## Hf3MnCo8 in R3m, double counting: fixed, kelvin: 600
r2SCAN+DMFT at 600 K with a fixed double counting, paramagnetic results
PM-state E_gap (DMFT): 0.0 eV
maximum single-axis long-lived local moment of the paramagnetic phase from DMFT: 3.53 μB
largest equal-time local moment ⟨m_z²⟩^(1/2) from dynamical mean-field theory (DMFT): 3.69 μB

## Co2TiSi in Fm-3m, double counting: fixed, bands: r2scan, kelvin: 600
r2SCAN+DMFT at 600 K with a fixed double counting, paramagnetic results
PM-state E_gap (DMFT): 0.0 eV